DFT results

compound & space group & functional & remark & result \\
\hline
corundum-type V2O3 & R-3c & PBEsol & doubtful & conventional cell volume (hexagonal axes) 280.9 Å³; number of formula units Z 6 \\
SmRu2Si2 & I4/mmm & LDA & - & conventional cell volume (10 atoms) 162.7 Å³ \\
Pb3ZnSeTe3 & P3m1 & PBEsol & - & conventional cell volume 302.0 Å³; number of formula units Z 1 \\
Ba5EuGe6Si2 & Cmmm & PBE+U & - & conventional cell volume 1715 Å³; number of formula units Z 4; volume per atom 30.63 Å³ \\